Mg7Ti10N18 (C2)
functional: r²SCAN
volume of the unit cell (70 atoms): 699.3 Å³
volume per atom: 9.990 Å³

Mo1 O6 Te1 (P4cc)
functional: r²SCAN
volume of the unit cell: 209.2 Å³
number of formula units Z: 2

LiBa2GaS4 (P21/m)
functional: r²SCAN+rVV10
volume of the unit cell: 395.4 Å³
number of formula units Z: 2

Hf1 Re1 V1 (Imma)
functional: GGA-PBEsol
volume of the unit cell (12 atoms): 195.3 Å³

Cu1 Ge1 P1 Te1 (R3m)
functional: GGA-PBEsol
volume of the unit cell (hexagonal axes, 12 atoms): 273.3 Å³

infinite-layer NdNiO2
functional: r²SCAN
volume of the unit cell (4 atoms): 50.28 Å³

Ag2 Nb3 (I4/mmm)
functional: r²SCAN+SOC
volume of the unit cell (10 atoms): 176.8 Å³

CaRuNiO6 (P312)
functional: SCAN+rVV10
volume of the unit cell: 106.4 Å³
number of atoms in the cell: 9

SrCaNCl (R-3m)
functional: GGA-PBEsol
volume of the unit cell (hexagonal axes, Z = 6): 488.1 Å³
volume per atom: 20.34 Å³

Hf1 N6 Ti3 Zr2 (C2/m)
functional: GGA-PBEsol
volume of the unit cell (Z = 2): 255.0 Å³

B2 nickel monoaluminide
functional: EAM (force field)
volume of the unit cell: 26.65 Å³
number of atoms in the cell: 2

Ga2 Nb1 V2 (P4/mbm)
functional: HSE
volume of the unit cell (Z = 2): 147.7 Å³